magnesium scandium selenide in I-42m | GAM | cell volume: 437.6 Å³ | number of formula units Z: 2
TbN in Fm-3m | HSE06 | unit-cell volume: 119.2 Å³ | number of formula units Z: 4
Ba3BrCl5 in Amm2 | r2SCAN | conventional cell volume: 550.1 Å³ | number of atoms in the cell: 18
MgCdSi in Pm | r2SCAN | conventional cell volume (78 atoms): 1646 Å³
Y2ZrGeTe6 in C2 | r2SCAN+rVV10 | unit cell volume: 1317 Å³ | number of formula units Z: 4
TaAu in Pm-3m | EAM (force field) | unit cell volume (Z = 1): 36.87 Å³ | volume per atom: 18.43 Å³
Cs2Ba4Hf3Ta2O16 in I4/mmm | r2SCAN | unit-cell volume: 834.8 Å³ | number of atoms in the cell: 54
InGaAl4Sb2As4 in Cm | GAM | unit cell volume: 658.6 Å³ | number of formula units Z: 2
Cr3N in C2221 | r2SCAN | unit cell volume (16 atoms): 183.8 Å³
NaLi3TiSe4 in P-43m | r2SCAN | unit cell volume: 235.1 Å³ | number of atoms in the cell: 9
C5H9Br4Hg2NO2 in P1 | rVV10 (remark: doubtful: the cell isn't fully relaxed) | volume of the conventional unit cell: 671.7 Å³ | number of formula units Z: 2 | volume per atom: 14.60 Å³
PbZnS2 in P4/mmm | r2SCAN | unit cell volume (4 atoms): 87.29 Å³
BaSrCaH4Cl2 in I4mm | r2SCAN | conventional cell volume (18 atoms): 338.8 Å³ | volume per atom: 18.82 Å³
PdCu4 in I4/m | r2SCAN+rVV10 | cell volume (Z = 2): 120.5 Å³
CuAu-ordered copper indium disulfide in P-4m2 | PBE0 | unit cell volume: 85.84 Å³ | number of atoms in the cell: 4
Rb2NaZrOF5 in I4mm | SevenNet-l3i5+D3(BJ) (machine-learned potential) | volume of the conventional unit cell: 340.0 Å³ | number of formula units Z: 2
Sr5Pd2Ag2 in Cmce | r2SCAN | unit-cell volume (Z = 4): 1124 Å³ | volume per atom: 31.23 Å³
LaAuO3 in C2/m | r2SCAN | cell volume (Z = 4): 306.2 Å³
Y3URu4 in I-43m | PBE | unit cell volume (16 atoms): 313.3 Å³
KTaO3 in Pm-3m | r2SCAN | conventional cell volume: 63.53 Å³ | number of atoms in the cell: 5
Tl4GeSb2Te in I-42m | r2SCAN | unit cell volume: 582.9 Å³ | number of formula units Z: 2 | volume per atom: 36.43 Å³
In2GaAlSb4 in Pm | LDA | unit-cell volume: 247.0 Å³ | number of formula units Z: 1
TlLaO2 in R3m | r2SCAN | conventional cell volume (hexagonal axes): 235.4 Å³ | number of atoms in the cell: 12
TaCo2Ni in P4/mmm | HSE06 | volume of the conventional unit cell: 48.30 Å³ | number of formula units Z: 1